DFT results

formula; space group; functional; result
O6 Pd1 Sn1 Sr2; P2_1/c, monoclinic; r²SCAN; "cell volume V 255.2 Å³; number of atoms in the cell 20"
Ag1 K3 O2 Rb2 Te1; Pmm2, orthorhombic; MACE-MPA-0 (machine-learned potential); "unit-cell volume 292.3 Å³; number of formula units Z 1; volume per atom 32.48 Å³"